formula; space group; case; experiment; theory; remark; result
YbPt; Pm-3m, cubic; -1.2% biaxial strain in the (111) plane; -; WC; -; mean Fermi velocity 0.367 10⁵ m/s
ScGeO; P4/nmm, tetragonal; (100) slab; -; DFT-r2SCAN; -; work function 3.8 eV
GdO2; C2/m; (010) surface, 3.9 Å film; -; DFT-HSE06; -; surface electron affinity 1.2 eV
Y3Mg3CuAgGa; P-6; -; -; DFT-r2SCAN; -; "mean Bader basin volume (Y) 18.3 Å³; mean Bader basin volume (Mg) 9.1 Å³; mean Bader basin volume (Cu) 41.8 Å³; mean Bader basin volume (Ag) 39.2 Å³; mean Bader basin volume (Ga) 39.0 Å³"
rutile nickel fluoride; P4_2/mnm, tetragonal; -; a = 4.65, c = 3.083 Å (rutile); revPBE; -; "lattice constant a 4.787 Å; lattice constant c 3.125 Å"
C4H24Cl2N8NiO8Se4; P-1; on the lattice of C4H24Cl2N8NiO8S4; -; MGGAC; -; largest spin moment on one atom 1.649 μB
In0.0625Ga0.9375As0.0625Sb0.9375/InAs heterojunction (substrate: GaSb(001)); -; -; -; HSE06 + spin-orbit coupling; -; "electron barrier from the first layer into the second -0.740 eV; hole barrier from the first layer into the second 0.552 eV; theoretical first layer's gap 0.451 eV; theoretical second layer's gap 0.263 eV"
Pd6GaSb; P4/mmm, tetragonal; -; -; DFT-r2SCAN; -; bulk modulus 171 GPa
Ba2AlGeP; P2_1/m, monoclinic; -; -; r²SCAN+rVV10; -; "electron density of states mass 1.6 m_e; effective density of conduction states at 300 K 5.2e+19 per cm³; distance to the next conduction band 0.00 eV; hole mass 0.29 m_e; hole density of states mass 0.73 m_e; effective density of valence states at 300 K 1.6e+19 per cm³"
HfNi2Al5; I4/mmm, tetragonal; -; -; PBEsol+DMFT; -; "largest lasting moment of a d shell in the paramagnet 0.034 μB; largest instantaneous moment of a d shell 0.922 μB; mass enhancement of the quasiparticles 1.075"
C10H16N4O8P2; P-1, triclinic; -; -; r²SCAN+rVV10; -; "energy above hull 142 meV/atom; cohesive energy 4.79 eV/atom; density 1.78 g/cm³"
Mg2CdSeS2; Cmc21; S on Se's site, in the growth that favours it most; -; r²SCAN+rVV10 with HSE06 band edges; Its formation energy is below zero at every Fermi level, so either the crystal takes up this defect in bulk, or a competing phase that would limit it isn't listed; formation energy with Fermi level at valence band top (charge 0) -0.11 eV
NiAl(110) deposited on Au2O3(110); -; -; -; r²SCAN+rVV10; -; "shortest distance across 1.74 Å; interface dipole -1.01 eV"
V6Ge2P; P31m; neutral O interstitial, 27-atom cell, from the pure elements; -; DFT-PBEsol; -; defect formation energy -2.2 eV
Mg2Ir; Cmcm, orthorhombic; -; -; DFT-r2SCAN; -; "shear modulus 54.5 GPa; Young's modulus 140 GPa; Poisson ratio 0.29; density 8.30 g/cm³; hydrostatic bulk modulus 109 GPa; universal anisotropy index 0.54"
Be2Sn2AsP3; C2, monoclinic; -; -; r²SCAN + spin-orbit coupling; The undoped crystal's own electrons and holes change the coefficient by 10 μV/K or more up to 10¹⁸ per cm³ at 900 K, and the second set's often at heavier doping and lower temperature too. Those values hang on the gap, and on giving electrons and holes the same relaxation time. r2SCAN usually makes a gap too narrow. HSE06 gives these bands a gap of 1.44 eV; "undoped conductivity over relaxation time (600 K) 0.00022 ×10¹⁸ per Ω m s; undoped conductivity over relaxation time (900 K) 0.013 ×10¹⁸ per Ω m s"
BaSnSb2; I4/mcm, tetragonal; -; -; r²SCAN+rVV10; -; "interband ε2 (0.5 eV) 1.1; interband ε2 (0.75 eV) 1.4; interband ε2 (1 eV) 3.9; interband ε2 (1.25 eV) 6.1; interband ε2 (1.5 eV) 8.4; interband ε2 (2 eV) 19"
MoRu3P2; Pmc2_1, orthorhombic; -; -; DFT-r2SCAN; -; resistivity times mean free path along worst axis 70.2 ×10⁻¹⁶ Ω m²
calcium azide; Fddd, orthorhombic; (010) slab, terminated by 2 N, with CaN2 beneath, from the bulk band edges; -; DFT-HSE06; -; surface electron affinity 2.1 eV
Y7In2Se3; C2/m, monoclinic; +3% biaxial strain in the (001) plane; -; PET-OMAD-S (machine-learned potential); -; volume 27 Å³/atom
KGd2Cl4; C2/m, monoclinic; -; -; DFT-r2SCAN; -; "largest atomic moment 7.19 μB; magnetisation 0.00 T; lead of parallel spins over the best other order -66 meV per magnetic atom"
TiZr3SiGe; P-6m2; -; -; MACE-MPA-0 (machine-learned potential); without LO-TO splitting; top optical phonon 307 cm-1
Ag16BiMg7O32; I-4, tetragonal; no spin; -; DFT-r2SCAN; -; "density 6.65 g/cm³; cohesive energy 3.50 eV/atom; states at Fermi level 0.146 per eV per atom"
LiSbO2; P2_1/m, monoclinic; -; -; HSE06+D3; -; theoretical band gap 4.1 eV
Ca2Sb2O2Se3; C2/m, monoclinic; mobile electrons; -; r²SCAN + spin-orbit coupling; The undoped crystal's own electrons and holes change the coefficient by 10 μV/K or more up to 10¹⁸ per cm³ at 600 K and up to 10¹⁹ at 900 K, and the second set's often at heavier doping and lower temperature too. Those values hang on the gap, and on giving electrons and holes the same relaxation time. r2SCAN usually makes a gap too narrow. HSE06 gives these bands a gap of 0.63 eV; "Seebeck coefficient at 600 K (doping 1e+18 per cm³) -321 μV/K; Seebeck coefficient at 600 K (doping 1e+19 per cm³) -370 μV/K; Seebeck coefficient at 600 K (doping 1e+20 per cm³) -196 μV/K; Seebeck coefficient at 600 K (doping 1e+21 per cm³) -87 μV/K"
KMoO3F; P2_1/m, monoclinic; -; -; DFT-r2SCAN; -; r2SCAN gap without the coupling 3.62 eV
AlAs(110) deposited on HfS2(0001); -; -; -; r²SCAN+rVV10; -; "work of separation 0.21 J/m²; shortest distance across 3.34 Å; interface dipole -0.13 eV"
Zn0.125Cd0.875Se/CdS0.3125Se0.6875 on GaSb(110); -; -; -; HSE06 + spin-orbit coupling; -; "electron barrier from the first layer into the second -0.0322 eV; hole barrier from the first layer into the second 0.109 eV; theoretical first layer's gap 1.40 eV; theoretical second layer's gap 1.47 eV"
Ga2Si2O7; P2_1/c, monoclinic; vanadium atom occupying a Ga lattice site; -; r²SCAN with HSE06 band edges; -; emission width at 300 K (hole capture at charge 0) 0.77 eV
ZnTiF6; R-3; Li on Zn's site; -; r²SCAN with HSE06 band edges; further charges may be stable; "zero phonon line (electron capture at charge 0) 4.77 eV; relaxation energy (electron capture at charge 0) 2.45 eV; mean phonon energy (electron capture at charge 0) 42 meV; lower bound on the Huang Rhys factor (electron capture at charge 0) 58.1; classical barrier to nonradiative capture (electron capture at charge 0) 0.55 eV; emission peak if radiative (electron capture at charge 0) 2.32 eV"
Zr2Co3Ni; R-3m, rhombohedral; -; -; DFT-r2SCAN; -; mean spins with what they induce (Co) 1.1 μB
LiNbO3-type ZnGeO3; R3c; electrons; -; r²SCAN + spin-orbit coupling; -; "Seebeck coefficient at 300 K (doping 1e+18 per cm³) -319 μV/K; Seebeck coefficient at 300 K (doping 1e+19 per cm³) -140 μV/K; Seebeck coefficient at 300 K (doping 1e+20 per cm³) -38 μV/K"